formula, space group, case, method, remark, result
beta-Ga₂O₃, -, "B_Ga, Wyckoff 4i, at 0.09 0 0.29 in direct coordinates", HSE06 hybrid DFT, -, emission FWHM at 300 K for electron capture in charge state +1 0.84 eV
Ba₂CuGa, P2₁/m, -, r2SCAN meta-GGA, -, real part of the relative permittivity at 633 nm 0.56; imaginary part of the dielectric function at 633 nm 16
LiCe₅S₈, I4̄, -, r2SCAN meta-GGA, -, electron effective mass in the ab plane 16 mₑ; conduction-band effective mass along c 25 mₑ
(101)-oriented Mg₂PdSn₂ surface, I4₁/amd, 9.1 Å slab, GGA-PBEsol, -, surface formation energy 0.73 J m-2
TbRuAsO, P4/nmm, -, HSE06 hybrid DFT, 4f levels left out, calculated band-gap energy 0.00 eV
(110)-oriented Ga₂Al₃N₅ surface, I4/mmm, 8.2 Å slab, GGA-PBEsol, -, surface ionization potential (IP) 4.63 eV
Nd₂Fe₁₅Al₂, R3̄m, -, r2SCAN meta-GGA, -, ρ 7.18 g/cm^3; energy relative to the most stable decomposition products 102 meV per atom; electronic DOS g(E_F) 0.79 per eV per atom
La₂IrPtIn₄, Amm2, -, r2SCAN meta-GGA, -, density of states at the Fermi level with spin-orbit coupling 0.60 per eV per atom
Bi₆TeO₁₂, R3̄, -, r2SCAN meta-GGA, -, ρ 8.79 g/cm^3; energy relative to the most stable decomposition products 12 meV per atom; energy of cohesion 3.91 eV per atom
Ni₃PtO₆, R3, -, r²SCAN+U, -, minimum nickel–oxygen bond distance d_min 1.96 angstrom; minimum platinum–oxygen bond distance d_min 1.99 angstrom
Li₃TaSe₂Te₂, Cmm2, -, HISS, -, lowest zone-center optical phonon frequency (negative if imaginary) 41.41 cm-1
allochalcoselite (PbCu₆O₂(SeO₃)₂Cl₅), -, -, HSE06 hybrid DFT, -, calculated band-gap energy 2.37 eV
BaLa3In2, Pm, -, r2SCAN meta-GGA, -, B_0 33 GPa
Ag₄(SeO₄)I₂, Pna2₁, -, r²SCAN + SOC, -, spin splitting ΔE_VB 0.00 meV; conduction-band spin splitting 0.00 meV; SOC-induced spin-splitting parameter α (conduction band) 0.05 eV Å
AgAu2InBi2, P-4m2, -, GGA-PBEsol, -, ρ 11.59 g/cm^3; avg. NN distance r_NN 2.886 angstrom; cell parameter a 4.695 angstrom; cell parameter along the c axis 6.725 angstrom; average Bi-site bond length (4 nearest neighbors) 2.887 angstrom
CaGa₂Se₄, I422, V_Se, HSE06 hybrid DFT, further charges may be stable, (0/2+) charge transition level above the VBM 1.06 eV; (0/2+) charge transition level below the CBM 1.57 eV; (2−/0) charge transition level above the VBM 2.23 eV; (2−/0) charge transition level below the CBM 0.40 eV